Calculated properties

According to DFT-r2SCAN, Pd2AgAu (space group Imma) has a formation energy relative to the convex hull of 0.0 meV atom⁻¹, an atomisation energy per atom of 3.73 eV/atom, a density of states at the Fermi level of 0.48 per eV per atom, a bare Sommerfeld coefficient of 4.56 mJ/(mol K²), a theoretical density of 13.38 g/cm^3 and a formation energy E_f calculated with spin–orbit coupling (SOC) of -0.109 eV/atom.
According to DFT-r2SCAN, CaPtZn₁₁ (space group No. 12) has a formation energy relative to the convex hull of 39 meV atom⁻¹, an atomisation energy per atom of 2.11 eV/atom, a density of states at the Fermi level of 0.30 per eV per atom, a bare Sommerfeld coefficient of 9.2 mJ/(mol K²), a theoretical density of 7.88 g/cm^3 and a formation energy E_f calculated with spin–orbit coupling (SOC) of -0.259 eV/atom.
At the DFT-r2SCAN level, V₃P₂ (space group No. 62) shows a formation energy relative to the convex hull of 39 meV atom⁻¹, an atomisation energy per atom of 5.04 eV/atom, a density of states at the Fermi level of 0.62 per eV per atom, a bare Sommerfeld coefficient of 7.30 mJ/(mol K²) and a theoretical density of 5.50 g/cm^3.
At the DFT-r2SCAN level, Sr₄NiSn₈ (space group No. 25) shows a formation energy relative to the convex hull of 132 meV atom⁻¹, an atomisation energy per atom of 3.36 eV/atom, a density of states at the Fermi level of 0.54 per eV per atom, a bare Sommerfeld coefficient of 16.5 mJ/(mol K²), a theoretical density of 5.87 g/cm^3 and a formation energy E_f calculated with spin–orbit coupling (SOC) of -0.447 eV/atom.
At the DFT-r2SCAN level, PtAu₂Zn₃ (space group No. 15) shows a formation energy relative to the convex hull of 50 meV atom⁻¹, an atomisation energy per atom of 3.14 eV/atom, a density of states at the Fermi level of 0.29 per eV per atom, a bare Sommerfeld coefficient of 4.08 mJ/(mol K²), a theoretical density of 14.23 g/cm^3 and a formation energy E_f calculated with spin–orbit coupling (SOC) of -0.313 eV/atom.
According to DFT-r2SCAN, YTaCo₄B₄ (space group No. 123) has a formation energy relative to the convex hull of 40 meV atom⁻¹, an atomisation energy per atom of 6.05 eV/atom, a density of states at the Fermi level of 0.51 per eV per atom, a bare Sommerfeld coefficient of 11.9 mJ/(mol K²), a theoretical density of 8.62 g/cm^3 and a formation energy E_f calculated with spin–orbit coupling (SOC) of -0.474 eV/atom.
According to DFT-r2SCAN, BaV6O11 (space group P63/mmc) has a formation energy relative to the convex hull of 1 meV atom⁻¹, an atomisation energy per atom of 6.19 eV/atom, a density of states at the Fermi level of 0.37 per eV per atom, a bare Sommerfeld coefficient of 15.5 mJ/(mol K²) and a theoretical density of 5.33 g/cm^3.
At the DFT-r2SCAN level, CoNi₅Cu₂ (space group No. 139) shows a formation energy relative to the convex hull of 35 meV atom⁻¹, an atomisation energy per atom of 4.44 eV/atom, a density of states at the Fermi level of 0.61 per eV per atom, a bare Sommerfeld coefficient of 11.44 mJ/(mol K²) and a theoretical density of 9.23 g/cm^3.
According to DFT-r2SCAN, HoAl (space group No. 57) has a formation energy relative to the convex hull of 0.0 meV atom⁻¹, a density of states at the Fermi level of 0.57 per eV per atom, a bare Sommerfeld coefficient of 2.70 mJ/(mol K²) and a theoretical density of 6.97 g/cm^3. In the lab, it shows a density of 6.892 g/cm³ (X-ray density).
At the DFT-r2SCAN level, La₃Au₂ (space group No. 139) shows a formation energy relative to the convex hull of 60 meV atom⁻¹, an atomisation energy per atom of 4.41 eV/atom, a density of states at the Fermi level of 0.89 per eV per atom, a bare Sommerfeld coefficient of 10.55 mJ/(mol K²), a theoretical density of 9.14 g/cm^3 and a formation energy E_f calculated with spin–orbit coupling (SOC) of -0.694 eV/atom.
At the DFT-r2SCAN level, LaPdGa₃Ge (space group No. 107) shows a formation energy relative to the convex hull of 51 meV atom⁻¹, an atomisation energy per atom of 4.04 eV/atom, a density of states at the Fermi level of 0.35 per eV per atom, a bare Sommerfeld coefficient of 4.98 mJ/(mol K²) and a theoretical density of 7.23 g/cm^3.
According to DFT-r2SCAN, Ca₂AuGa₃ (space group No. 8) has a formation energy relative to the convex hull of 5 meV atom⁻¹, an atomisation energy per atom of 3.37 eV/atom, a density of states at the Fermi level of 0.40 per eV per atom, a bare Sommerfeld coefficient of 5.70 mJ/(mol K²), a theoretical density of 6.37 g/cm^3 and a formation energy E_f calculated with spin–orbit coupling (SOC) of -0.693 eV/atom.
At the DFT-r2SCAN level, Ca₂Pd₉Sn₃ (space group No. 63) shows a formation energy relative to the convex hull of 0.0 meV atom⁻¹, an atomisation energy per atom of 4.29 eV/atom, a density of states at the Fermi level of 0.42 per eV per atom, a bare Sommerfeld coefficient of 13.9 mJ/(mol K²), a theoretical density of 9.02 g/cm^3 and a formation energy E_f calculated with spin–orbit coupling (SOC) of -0.652 eV/atom.
According to DFT-r2SCAN, Ba₈RhPt₂Zn (space group No. 10) has a formation energy relative to the convex hull of 71 meV atom⁻¹, an atomisation energy per atom of 3.31 eV/atom, a density of states at the Fermi level of 0.53 per eV per atom, a bare Sommerfeld coefficient of 14.9 mJ/(mol K²), a theoretical density of 5.09 g/cm^3 and a formation energy E_f calculated with spin–orbit coupling (SOC) of -0.407 eV/atom.
According to DFT-r2SCAN, CoIrCuGe (space group No. 216) has a formation energy relative to the convex hull of 117 meV atom⁻¹, an atomisation energy per atom of 4.96 eV/atom, a density of states at the Fermi level of 0.27 per eV per atom, a bare Sommerfeld coefficient of 2.56 mJ/(mol K²), a theoretical density of 12.71 g/cm^3 and a formation energy E_f calculated with spin–orbit coupling (SOC) of -0.041 eV/atom.
According to DFT-r2SCAN, Sc₅PdGa₂ (space group No. 140) has a formation energy relative to the convex hull of 62 meV atom⁻¹, an atomisation energy per atom of 4.33 eV/atom, a density of states at the Fermi level of 0.70 per eV per atom, a bare Sommerfeld coefficient of 13.20 mJ/(mol K²) and a theoretical density of 4.74 g/cm^3.
According to DFT-r2SCAN, ZrNb₃Co₈ (space group No. 156) has a formation energy relative to the convex hull of 53 meV atom⁻¹, an atomisation energy per atom of 5.32 eV/atom, a density of states at the Fermi level of 0.83 per eV per atom, a bare Sommerfeld coefficient of 23.4 mJ/(mol K²) and a theoretical density of 8.79 g/cm^3.
At the DFT-r2SCAN level, YScRu₄ (space group No. 216) shows a formation energy relative to the convex hull of 48 meV atom⁻¹, an atomisation energy per atom of 5.87 eV/atom, a density of states at the Fermi level of 0.84 per eV per atom, a bare Sommerfeld coefficient of 11.88 mJ/(mol K²) and a theoretical density of 8.80 g/cm^3.
At the DFT-r2SCAN level, MgZrIn (space group No. 38) shows a formation energy relative to the convex hull of 21 meV atom⁻¹, an atomisation energy per atom of 3.57 eV/atom, a density of states at the Fermi level of 0.38 per eV per atom, a bare Sommerfeld coefficient of 2.67 mJ/(mol K²) and a theoretical density of 5.85 g/cm^3.
At the DFT-r2SCAN level, InSn3 (space group P21/m) shows a formation energy relative to the convex hull of 156 meV atom⁻¹, an atomisation energy per atom of 2.89 eV/atom, a density of states at the Fermi level of 0.46 per eV per atom, a bare Sommerfeld coefficient of 4.36 mJ/(mol K²), a theoretical density of 6.86 g/cm^3 and a formation energy E_f calculated with spin–orbit coupling (SOC) of 0.159 eV/atom.
According to r2SCAN+rVV10, PtIrTe₃ (space group No. 166) has a formation energy relative to the convex hull of 50 meV atom⁻¹, an atomisation energy per atom of 4.57 eV/atom, a density of states at the Fermi level of 0.53 per eV per atom, a bare Sommerfeld coefficient of 6.25 mJ/(mol K²), a theoretical density of 10.78 g/cm^3 and a formation energy E_f calculated with spin–orbit coupling (SOC) of -0.316 eV/atom.
According to DFT-r2SCAN, Ba₂Au₆Ga (space group No. 164) has a formation energy relative to the convex hull of 96 meV atom⁻¹, an atomisation energy per atom of 3.60 eV/atom, a density of states at the Fermi level of 0.34 per eV per atom, a bare Sommerfeld coefficient of 7.20 mJ/(mol K²), a theoretical density of 12.01 g/cm^3 and a formation energy E_f calculated with spin–orbit coupling (SOC) of -0.526 eV/atom.
At the DFT-r2SCAN level, Sc₆Zn₂In (space group No. 71) shows a formation energy relative to the convex hull of 58 meV atom⁻¹, an atomisation energy per atom of 3.58 eV/atom, a density of states at the Fermi level of 0.74 per eV per atom, a bare Sommerfeld coefficient of 15.75 mJ/(mol K²) and a theoretical density of 4.31 g/cm^3.
According to DFT-r2SCAN, YScCu (space group No. 62) has a formation energy relative to the convex hull of 0.0 meV atom⁻¹, an atomisation energy per atom of 4.20 eV/atom, a density of states at the Fermi level of 0.66 per eV per atom, a bare Sommerfeld coefficient of 4.68 mJ/(mol K²) and a theoretical density of 4.91 g/cm^3.